HSE predicts that Mo2O5 (I-4) has a largest atomic moment of 0.70 μB and a magnetisation of 0.05 T.
r²SCAN gives LiSc2Ni2CuSn2 (R3m) a density of 6.88 g/cm³, an energy above competing phases of 41 meV/atom, a cohesive energy of 4.20 eV/atom and a states at Fermi level of 0.22 per eV per atom.
r²SCAN gives Co₃Cu (R-3m, rhombohedral) a log moment slope with log volume of 0.46 and a hydrostatic bulk modulus of 199 GPa.
r²SCAN+rVV10 predicts that AsFrNa₂S₄ (I-42m, tetragonal) has a volume of 28.5 Å³ per atom.
r²SCAN gives InLa₈ (C2/m, monoclinic) a resistivity times mean free path along worst axis of 22.5 ×10⁻¹⁶ Ω m².
r²SCAN+rVV10 gives BaCeS₆U (P-31c, trigonal) a field gradient Vzz (Ba) of 2.17 ×10²¹ V/m², a field gradient's asymmetry (Ba) of 0.00, a quadrupole coupling size (Ba) of 12.4 MHz, a highest NQR line (Ba) of 6.18 MHz, a field gradient Vzz (Ce) of 3.47 ×10²¹ V/m² and a field gradient's asymmetry (Ce) of 0.00.
r²SCAN+rVV10 predicts that C₃H₇N₄Cl (C2/c, monoclinic) has a field gradient Vzz (Cl) of -1.69 ×10²¹ V/m², a field gradient's asymmetry (Cl) of 0.69, a quadrupole coupling size (Cl) of 3.34 MHz and a highest NQR line (Cl) of 1.80 MHz.
r²SCAN gives Mg2Ir3In (Cmmm) a unscreened plasma energy of free electrons of 6.94 eV, a least unscreened plasma energy over polarisations of 6.81 eV, a lowest plasmon of 18.39 eV, a plasmonic quality −ε1/ε2 at 633 nm of 0.10, a sunlight absorbed by an opaque piece of 36 % and a daylight through a 10 nm film of 31 %.
r²SCAN predicts that GaGe₃La₂Ni₄ (P-4m2, tetragonal) has a reflectance (450 nm) of 40 %, a reflectance (550 nm) of 47 %, a reflectance (633 nm) of 52 % and a reflectance (650 nm) of 53 %.
r²SCAN predicts that the Vac_S⁰ defect in Cu₃S₈V₄ (Cm, monoclinic) (under S-rich growth conditions, 2a site at x = 0.09, y = 0, z = 0.79) has a defect formation energy of 2.14 eV.
HSE gives La₃P₂S (Immm, orthorhombic) a density of states within about 0.2 eV of the Fermi level of 0.234 states/eV per atom, a shear modulus (Hill average) of 50.00 GPa, a Young's modulus (Hill average) of 124.3 GPa, a Poisson's ratio (Hill average) of 0.243, a longitudinal speed of sound in a polycrystal of 5.281 km/s and a transverse speed of sound in a polycrystal of 3.077 km/s.
LDA (VWN) gives ordered Ba₀.₅Sr₀.₅Mg₂AuAg (Amm2, orthorhombic) a density of states within about 0.4 eV of the Fermi level of 0.529 states/eV per atom.
r²SCAN predicts that N₃Sr₃V (Cmcm, orthorhombic) has an energy above hull of 65 meV/atom, a cohesive energy of 4.58 eV/atom and a density of 4.52 g/cm³.
PET-OMAD-S (machine-learned potential) gives YZrP2 (R-3m) a lowest optical phonon at the zone centre (negative if imaginary) of 149.6 cm⁻¹.
r²SCAN+U predicts that Cu₃FeNa₄O₈ (P2/m, monoclinic) has a bulk modulus of 83 GPa.
r²SCAN gives GdNi₂Si₂ (I4/mmm, tetragonal) a states at the Fermi level of 0.64 per eV per atom.
HSE06+SOC gives holes in ordered Mg₀.₅Cd₀.₅Se₀.₅S₀.₅ (R3m, rhombohedral) a Seebeck coefficient at 600 K (doping 1e+18 per cm³) of 578 μV/K, a Seebeck coefficient at 600 K (doping 1e+19 per cm³) of 381 μV/K, a Seebeck coefficient at 600 K (doping 1e+20 per cm³) of 196 μV/K and a Seebeck coefficient at 600 K (doping 1e+21 per cm³) of 82 μV/K.
r²SCAN gives Ba₂CaO₈V₂ (R-3m, rhombohedral) an energy of formation of -3.08 eV per atom.
r²SCAN+U gives FeFrO₈S₂ (P-3, trigonal) a Curie Weiss temperature of -27 K.
r²SCAN+U+rVV10 predicts that Br₆Cs₂CuMn (P4/nmm, tetragonal) has an energy above hull of 21 meV/atom and a density of 4.79 g/cm³.
rev-vdW-DF2 predicts that PtS₂Se₂Sn (P-3m1, trigonal) has a lowest optical phonon at the zone centre (negative if imaginary) of 31.56 cm⁻¹.
HSE gives Ag₂MgSe₄Si (Pmn2₁, orthorhombic) a volume of 25.3 Å³ per atom.
r²SCAN+rVV10 predicts that the (110) AlKTe₂ surface (I4/mcm, tetragonal) (a half-occupied layer of K termination above Te) has an outer atoms move out from slab middle (K) of -0.34 Å.
r²SCAN predicts that As₂Pd₅Sr (Immm, orthorhombic) (remark: metallic, and in good metals electrons carry most of the heat) has a bulk over shear modulus of 4.09, a longitudinal sound speed of 4.07 km/s, a transverse sound speed of 1.75 km/s, a mean sound speed of 1.98 km/s, a Debye temperature of 224 K and a minimum lattice thermal conductivity of 0.61 W/(m K).